1. KV(HPO3)2 (space group Cmc21), at 300 K: r2SCAN+U median vg of heat-carrying phonons along the direction of lowest κ 1.9 km/s
2. Mg2PdO4 (space group Cmmm), at 300 K: DFT-r2SCAN median group velocity vg of the heat carriers in the direction of maximum thermal conductivity 3.9 km/s, median relaxation time of heat-carrying phonons along the highest-κ direction 7.2 ps
3. Sr5Si2P6 (space group Pbam), at 300 K: r2SCAN+rVV10 median group velocity vg of the heat carriers in the direction of maximum thermal conductivity 1.9 km/s, median relaxation time of heat-carrying phonons along the highest-κ direction 6.4 ps
4. NaNbO2F2 (space group P2_1/c), at 300 K: DFT-r2SCAN median vg of heat-carrying phonons along the direction of lowest κ 1.6 km/s, median lifetime of heat-carrying phonons along the direction of lowest thermal conductivity 4.4 ps